crystal & space group & method & result \\
\hline
orthorhombic perovskite SmScO$_3$ & - & r2SCAN & degree of cancellation of the positive thermal expansivity contribution by negative-γ phonon modes at T = 300 K (r2SCAN meta-GGA) 0.00 %; direction-averaged CLTE at 300 K (full QHA with r2SCAN) 8.0 ×10⁻⁶ K⁻¹ \\
double perovskite LiBa$_2$ReO$_6$ & No. 225 & r2SCAN & degree of cancellation of the positive thermal expansivity contribution by negative-γ phonon modes at T = 300 K (r2SCAN meta-GGA) 0.00 % \\
SrYScTe$_4$ & No. 10 & r2SCAN & degree of cancellation of the positive thermal expansivity contribution by negative-γ phonon modes at T = 300 K (r2SCAN meta-GGA) 1 %; direction-averaged CLTE at 300 K (full QHA with r2SCAN) 14.4 ×10⁻⁶ K⁻¹ \\